Computed values

monoclinic LaTaO4 (P2_1/c, No. 14), electrons by r²SCAN with spin–orbit coupling => Seebeck coefficient α for a doping density of 1e+18/cm³ at 900 K -765 μV K⁻¹, Seebeck coefficient α for a doping density of 1e+19/cm³ at 900 K -567 μV K⁻¹, Seebeck coefficient α for a doping density of 1e+20/cm³ at 900 K -369 μV K⁻¹, Seebeck coefficient α for a doping density of 1e+21/cm³ at 900 K -174 μV K⁻¹
Tl3AsO4 (P6_3, No. 173), holes by r²SCAN with spin–orbit coupling => Seebeck coefficient α for a doping density of 1e+18/cm³ at 900 K 756 μV K⁻¹, Seebeck coefficient α for a doping density of 1e+19/cm³ at 900 K 558 μV K⁻¹, Seebeck coefficient α for a doping density of 1e+20/cm³ at 900 K 360 μV K⁻¹, Seebeck coefficient α for a doping density of 1e+21/cm³ at 900 K 166 μV K⁻¹
InBF4 (Pnma, No. 62), electrons by HSE06 with spin–orbit coupling => Seebeck coefficient α for a doping density of 1e+18/cm³ at 900 K -675 μV K⁻¹, Seebeck coefficient α for a doping density of 1e+19/cm³ at 900 K -477 μV K⁻¹, Seebeck coefficient α for a doping density of 1e+20/cm³ at 900 K -283 μV K⁻¹, Seebeck coefficient α for a doping density of 1e+21/cm³ at 900 K -116 μV K⁻¹
cotunnite-type ThS2, electrons by r²SCAN with spin–orbit coupling => Seebeck coefficient α for a doping density of 1e+18/cm³ at 900 K -603 μV K⁻¹, Seebeck coefficient α for a doping density of 1e+19/cm³ at 900 K -406 μV K⁻¹, Seebeck coefficient α for a doping density of 1e+20/cm³ at 900 K -215 μV K⁻¹, Seebeck coefficient α for a doping density of 1e+21/cm³ at 900 K -66 μV K⁻¹
CaGeN2 (I-42d, No. 122), electrons by r²SCAN with spin–orbit coupling => Seebeck coefficient α for a doping density of 1e+18/cm³ at 900 K -493 μV K⁻¹, Seebeck coefficient α for a doping density of 1e+19/cm³ at 900 K -298 μV K⁻¹, Seebeck coefficient α for a doping density of 1e+20/cm³ at 900 K -126 μV K⁻¹
SrAgScS3 (P2_1/m, No. 11), holes by HSE06 with spin–orbit coupling => Seebeck coefficient α for a doping density of 1e+18/cm³ at 900 K 650 μV K⁻¹, Seebeck coefficient α for a doping density of 1e+19/cm³ at 900 K 452 μV K⁻¹, Seebeck coefficient α for a doping density of 1e+20/cm³ at 900 K 256 μV K⁻¹, Seebeck coefficient α for a doping density of 1e+21/cm³ at 900 K 76 μV K⁻¹
johachidolite (CaAlB3O7), holes by HSE06 with spin–orbit coupling => Seebeck coefficient α for a doping density of 1e+18/cm³ at 900 K 832 μV K⁻¹, Seebeck coefficient α for a doping density of 1e+19/cm³ at 900 K 633 μV K⁻¹, Seebeck coefficient α for a doping density of 1e+20/cm³ at 900 K 435 μV K⁻¹, Seebeck coefficient α for a doping density of 1e+21/cm³ at 900 K 236 μV K⁻¹
CrB-type NbB (Cmcm, No. 63), holes by HSE06 with spin–orbit coupling => Seebeck coefficient α for a doping density of 1e+18/cm³ at 900 K -29 μV K⁻¹, Seebeck coefficient α for a doping density of 1e+19/cm³ at 900 K -29 μV K⁻¹, Seebeck coefficient α for a doping density of 1e+20/cm³ at 900 K -29 μV K⁻¹, Seebeck coefficient α for a doping density of 1e+21/cm³ at 900 K -31 μV K⁻¹